Calculated properties

Formula & Symmetry & Method & Remark & Result \\
\hline
tetragonal CuSmGe & P4/nmm, tetragonal & DFT-PBEsol & not the ground state & conventional cell volume (Z = 2) 117.8 Å³ \\
GaInNSb & R3m & DFT (LDA) & - & conventional cell volume (hexagonal axes, 12 atoms) 231.9 Å³; volume per atom 19.33 Å³ \\
AuCu3Sb4 & P2/m & PW91 & - & conventional cell volume 168.6 Å³; number of atoms in the cell 8; volume per atom 21.07 Å³ \\
orthorhombic BaSi$_4$O$_9$ & Ama2, orthorhombic & DFT-r2SCAN & - & conventional cell volume 831.6 Å³; number of atoms in the cell 56 \\
tetragonal Pt$_4$CoFe$_3$ & P4/mmm, tetragonal & PET-OMat-S (machine-learned potential) & - & conventional cell volume (8 atoms) 110.8 Å³ \\
orthorhombic Pb$_2$SrCl$_6$ & Pnma, orthorhombic & DFT-r2SCAN & - & conventional cell volume 949.3 Å³; number of atoms in the cell 36 \\
tetragonal Ni$_3$IrCa$_2$P$_4$ & P$\bar{4}$m2, tetragonal & DFT-HSE06 & - & conventional cell volume (Z = 1) 145.9 Å³; volume per atom 14.59 Å³ \\
Ge2Sn & Imm2 & PET-OMAD-S (machine-learned potential) & - & conventional cell volume (Z = 4) 318.4 Å³ \\
Zn2Hg2SeTe3 & Pmm2 & DFT-PBEsol & - & conventional cell volume 236.6 Å³; number of atoms in the cell 8 \\
tetragonal Ga$_4$Zn & P$\bar{4}$2$_1$c, tetragonal & DFT-r2SCAN & - & conventional cell volume (10 atoms) 178.5 Å³; volume per atom 17.85 Å³ \\
hexagonal WO$_3$ & P6/mmm, hexagonal & PET-OMAD-S (machine-learned potential) & - & conventional cell volume (Z = 3) 180.6 Å³; volume per atom 15.05 Å³ \\
monoclinic NbAgO$_3$ & C2/m, monoclinic & r2SCAN+rVV10 & - & conventional cell volume (40 atoms) 553.2 Å³; volume per atom 13.83 Å³ \\